{"compound": "Mg5ZnN4", "space_group": "Pmmn", "method": "r²SCAN", "mean longitudinal polar phonon [meV]": 61}
{"compound": "AlZn₂O₂N", "space_group": "Cmc2₁", "method": "r²SCAN", "mean longitudinal polar phonon [meV]": 74}
{"compound": "Ba₄RbSb₃O", "space_group": "I4/mcm", "method": "r2SCAN+rVV10 and r2SCAN", "mean longitudinal polar phonon [meV]": 19}
{"compound": "Ag₂SrGeSe₂S₂", "space_group": "C2", "method": "r²SCAN", "mean longitudinal polar phonon [meV]": 19}
{"compound": "Ca2LaVN4", "space_group": "Pmn21", "method": "r²SCAN", "mean longitudinal polar phonon [meV]": 62}
{"compound": "AlGeTe₃", "space_group": "P3̄1m", "method": "r2SCAN+rVV10 and r2SCAN", "mean longitudinal polar phonon [meV]": 29}
{"compound": "HfZnSr₂S₅", "space_group": "Cmc2₁", "method": "r²SCAN", "mean longitudinal polar phonon [meV]": 29}
{"compound": "Ba2Cu3VS6", "space_group": "C2/c", "method": "r²SCAN", "mean longitudinal polar phonon [meV]": 17}